Calculated properties

Zr₅MnSi₃ in P6̄2m; r2SCAN; average volume per atom 18 Å³ per atom
BaZnOS in Cmcm; r2SCAN; average QTAIM charge of Ba 1.52 e; average QTAIM charge of Zn 1.06 e; average QTAIM charge of O -1.39 e; average QTAIM charge of S -1.20 e
Ca3MgAg in P21/m; r2SCAN; unscreened free-carrier plasma energy ħω_p 3.58 eV; minimum principal-axis bare plasma energy ħω_p,min 2.93 eV; energy of the lowest plasmon mode 9.31 eV; Q_LSP (−ε′/ε″) at 633 nm 2.0; solar absorptance αs (opaque) 23 %; visible transmittance T_vis at a film thickness of 10 nm 56 %
Hf2VFe5B2 in P4/mbm; r2SCAN; PDOS(EF) of hafnium 5d orbitals per eV per atom of Hf 0.12; PDOS(EF) of vanadium 3d orbitals per eV per atom of V 0.17; PDOS(EF) of iron 3d orbitals per eV per atom of Fe 0.54; PDOS(EF) of boron 2p orbitals per eV per atom of B 0.073
CsHg2AuCl8 in P-1; r2SCAN+rVV10; nearest-neighbour bond length d(Au–Cl) 2.31 Å; nearest-neighbour bond length d(Hg–Cl) 2.32 Å; nearest-neighbour bond length d(Cs–Cl) 3.40 Å
Y2GaSnGe in P21/m, Li substituting for Ga, 1 in 6; HSE06; mean density of states in a window of roughly ±0.4 eV centred on EF 0.414 states/eV per atom
SrCaSn in Pnma, p-type conduction; r2SCAN + SOC (remark: The undoped crystal's own electrons and holes change the coefficient by 10 μV/K or more up to 10¹⁸ per cm³ at 600 K and up to 10¹⁹ at 900 K, and the second set's often at heavier doping and lower temperature too. Those values, of which some even have their sign reversed, hang on the gap, and on giving electrons and holes the same relaxation time. r2SCAN usually makes a gap too narrow. HSE06 gives these bands a gap of 0.64 eV); maximum power factor divided by relaxation time at room temperature 5.4 ×10¹⁰ W/(m K² s); maximum power factor divided by relaxation time at 600 K 12 ×10¹⁰ W/(m K² s); maximum power factor divided by relaxation time at 900 K 18 ×10¹⁰ W/(m K² s)
Y₄Ir₃Ag in P4/mmm; r2SCAN; elastic shear modulus 33.3 GPa; Young's modulus of elasticity 91.5 GPa; lateral contraction ratio ν 0.37; ρ 10.4 g/cm^3; bulk modulus of elasticity 119 GPa; AU 0.92
C₂H₈N₄O₃ in P2₁/c; r2SCAN+rVV10 shifted to the HSE06 gap; refractive index n (λ → ∞) 1.59; electronic part of the relative permittivity (εel) 2.54; optical constant n at 589 nm 1.61; static electronic birefringence 0.130; birefringence at a wavelength of 589 nm 0.137; Abbe coefficient 55
CuGa₂S₃Br in Cm; SCAN+rVV10; calculated electronic band gap 1.2 eV
Sb2Te2Se on MoTe2; r2SCAN+rVV10; interlayer adhesion energy 16.4 meV Å⁻²; interlayer distance d 3.72 Å; interface dipole Δ 0.0346 eV
Cd₃BeSe₄ in P4̄3m, substitutional aluminum impurity at the beryllium site (Al_{Be}); r2SCAN+rVV10 with HSE06 band edges; (0/+) defect level above the top of the valence band 2.10 eV; (0/+) defect level below the bottom of the conduction band 0.02 eV
EuAgSF in P4/nmm; PBEsol; mean density of states in a window of roughly ±0.2 eV centred on EF 2.646 states/eV per atom; spin polarization near EF 98.02 %; largest atomic spin magnetic moment 6.676 μB
Be2PN3 in Cmc21, interstitial Li; r2SCAN with HSE06 band edges (remark: further charges may be stable); emission linewidth at room temperature for hole capture by the 0 charge state 0.99 eV
MgMn₃O₇ in R3̄, at 600 K; r2SCAN+U; cubic anharmonic force as a percentage of the harmonic force at classical thermal displacements 18; percentage of the inverse lifetime of heat-carrying phonons due to four-phonon collisions 7; percentage contribution of tunneling to thermal conductivity 5
CrAsS3 in Pnma; r2SCAN+rVV10; site-averaged Cr spin moment (incl. induced contributions) 3 μB